Computed values

half-Heusler LuPtSb in F-43m, share: 40 by HSE06 with 40% exact exchange → Eg (HSE06, α = 40%) 0.93 eV